First-principles data

Cu2SnTe3 (Imm2), electrons by r²SCAN with spin–orbit coupling (remark: The undoped crystal's own electrons and holes change the coefficient by 10 μV/K or more up to 10²⁰ per cm³ at 300 K, up to 10²⁰ at 600 K and up to 10²⁰ at 900 K, and the second set's often at heavier doping and lower temperature too. Those values hang on the overlap, and on giving electrons and holes the same relaxation time. r2SCAN can close a real gap. HSE06 gives these bands no gap) -> thermoelectric power (TEP) at 900 K with doping of 1e+18 per cubic centimetre -15 μV/K, thermoelectric power (TEP) at 900 K with doping of 1e+19 per cubic centimetre -17 μV/K, thermoelectric power (TEP) at 900 K with doping of 1e+20 per cubic centimetre -37 μV/K, thermoelectric power (TEP) at 900 K with doping of 1e+21 per cubic centimetre -84 μV/K
CaAu2SnSe4 (I222, #23), holes by r²SCAN with spin–orbit coupling -> thermoelectric power (TEP) at 900 K with doping of 1e+18 per cubic centimetre 618 μV/K, thermoelectric power (TEP) at 900 K with doping of 1e+19 per cubic centimetre 422 μV/K, thermoelectric power (TEP) at 900 K with doping of 1e+20 per cubic centimetre 229 μV/K, thermoelectric power (TEP) at 900 K with doping of 1e+21 per cubic centimetre 76 μV/K
HfTi3O8 (P-1), holes by HSE06 with spin–orbit coupling -> thermoelectric power (TEP) at 900 K with doping of 1e+18 per cubic centimetre 797 μV/K, thermoelectric power (TEP) at 900 K with doping of 1e+19 per cubic centimetre 598 μV/K, thermoelectric power (TEP) at 900 K with doping of 1e+20 per cubic centimetre 400 μV/K, thermoelectric power (TEP) at 900 K with doping of 1e+21 per cubic centimetre 206 μV/K
BaSr2Te3 (P-3m1, #164), electrons by HSE06 with spin–orbit coupling -> thermoelectric power (TEP) at 900 K with doping of 1e+18 per cubic centimetre -624 μV/K, thermoelectric power (TEP) at 900 K with doping of 1e+19 per cubic centimetre -426 μV/K, thermoelectric power (TEP) at 900 K with doping of 1e+20 per cubic centimetre -233 μV/K, thermoelectric power (TEP) at 900 K with doping of 1e+21 per cubic centimetre -76 μV/K